Computed values

Q: What does hybrid DFT (HSE06) give for the vacancy neighboring a substitutional Al dopant (Va<sub>Ge</sub>–Al<sub>Ge</sub>) in Ge (germanium)?
A: The binding energy (positive if bound) for Al<sub>Ge</sub><sup>-</sup> + Va<sub>Ge</sub><sup>2-</sup> ⇌ (Al<sub>Ge</sub>-Va<sub>Ge</sub>)<sup>3-</sup> is 0.68 eV.

Q: What does PBEsol+DMFT give for MnGeS<sub>3</sub> (Cmcm)?
A: The maximum long-time d-shell magnetic moment in the paramagnetic phase is 4.006 μ_B and the largest instantaneous d-shell magnetic moment is 4.140 μ_B.

Q: What does M06-SX give for CdCuAgGeS<sub>4</sub> (I-4)?
A: The cell volume per atom is 21.4 Å³/atom.

Q: What does a learned potential give for WTaCsO<sub>6</sub> (P4<sub>1</sub>22) (pair: Ta W)?
A: The minimum ΔE<sub>swap</sub> for one atom pair (MLIP energies and geometries, no DFT relaxation) is -0.06 eV and the MLIP energy of the most stable alternative ordering relative to the crystal (smallest cells, or any cell if clearly below the crystal, relaxed with the MLIP but not DFT) is -4 meV/atom.

Q: What does DFT (r2SCAN) give for a tetragonal RhTi(100) slab (Ti-terminated, with Rh beneath)?
A: The work function φ is 3.75 eV.

Task: estimate the DFT (r2SCAN) result for Mn2Co3IrGa2 (P-4m2).
Answer: magnetization M 1.12 μB/atom

Task: estimate the DFT (PBEsol) result for TiBi<sub>2</sub>PbO<sub>6</sub> (R3).
Answer: lowest optical phonon frequency at Γ (imaginary shown as negative) 76.27 cm^-1, average high-frequency dielectric constant 7.589, polarization-averaged long-wavelength refractive index 2.755 and Δn (n<sub>e</sub> − n<sub>o</sub>) -0.225

Task: estimate the DFT (r2SCAN) result for the (112) surface of Pd5SnAs (P4/mmm) (ending in 2 Pd over PdSnAs).
Answer: work function φ 4.75 eV